Within r2SCAN+U, GaCrAsO6 in P42nm is found to have a volume of 9 Å³/atom.